Calculated properties

CaNSe3 (space group R-3) | PBE+D3(BJ) | unit cell volume (hexagonal axes): 658.8 Å³ | number of formula units Z: 6 | volume per atom: 21.96 Å³
HfZr4N (space group P63/mmc) | DFT-r2SCAN | unit cell volume: 237.1 Å³ | number of atoms in the cell: 12
cinnabar HgTe (space group P3121) | PET-MAD-S 1.6 (machine-learned potential) | unit cell volume: 199.7 Å³ | number of formula units Z: 3
monoclinic LiBiO2 (space group P21/m) | PBEsol+U+D3 | unit cell volume: 114.0 Å³ | number of formula units Z: 2
cubic Ta (space group Fd-3m) | DFT-PBE | unit cell volume (24 atoms): 452.6 Å³ | volume per atom: 18.86 Å³
rhombohedral Cs2LiScCl6 (space group R-3m) | DFT-PBE | unit cell volume (hexagonal axes): 1750 Å³ | number of formula units Z: 6
AgGaSSe (space group P-6m2) | r2SCAN+D3(BJ) | unit cell volume: 194.3 Å³ | number of atoms in the cell: 8
monoclinic NaHgS (space group C2/m) | DFT-r2SCAN | unit cell volume (Z = 4): 313.8 Å³
monoclinic Sc8Rh4Co2NiPd (space group P2/m) | DFT-r2SCAN | unit cell volume: 260.8 Å³ | number of formula units Z: 1
monoclinic Na2CeO3 (space group C2/m) | DFT-r2SCAN | unit cell volume (Z = 4): 341.5 Å³
L12 MgAg3 (space group Pm-3m) | DFT-PBEsol | unit cell volume (Z = 1): 67.84 Å³ | volume per atom: 16.96 Å³
trigonal AlNbCN (space group P3m1) | DFT-PBEsol | unit cell volume: 49.65 Å³ | number of atoms in the cell: 4 | volume per atom: 12.41 Å³
trigonal Al3As2P (space group P3m1) | DFT-PBE | unit cell volume: 135.7 Å³ | number of formula units Z: 1
orthorhombic Pb3HfNb2O9 (space group Cmmm) | DFT (LDA) | unit cell volume: 393.6 Å³ | number of atoms in the cell: 30
orthorhombic Cu2GeSe3 (space group Imm2) | DFT-r2SCAN | unit cell volume (Z = 2): 258.8 Å³ | volume per atom: 21.57 Å³
Ti5Co (space group P63/mmc) | DFT-r2SCAN | unit cell volume: 190.9 Å³ | number of formula units Z: 2 | volume per atom: 15.91 Å³
hexagonal Hf4SbAsP2 (space group P-6m2) | DFT-PBEsol | unit cell volume: 152.9 Å³ | number of formula units Z: 1
Hg2As2O3 (space group I213) | HSE06+D3 | unit cell volume: 599.2 Å³ | number of atoms in the cell: 28
Fe3Si (space group Fm-3m) | PET-OMat-S (machine-learned potential) | unit cell volume: 173.7 Å³ | number of formula units Z: 4
orthorhombic CrSeS (space group Imma) | DFT-r2SCAN | unit cell volume: 473.8 Å³ | number of formula units Z: 8
w-BN (space group P63mc) | DFT-PBE | unit cell volume (Z = 2): 23.87 Å³ | volume per atom: 5.969 Å³
cubic Sr4AgAu3Bi4 (space group P-43m) | DFT-HSE06 | unit cell volume: 364.2 Å³ | number of formula units Z: 1
NbMnFe (space group Imma) | PET-OMat-S (machine-learned potential) | unit cell volume (Z = 4): 157.1 Å³
Lu3NiGa2Al3 (space group P-62m) | DFT-r2SCAN | unit cell volume (9 atoms): 164.5 Å³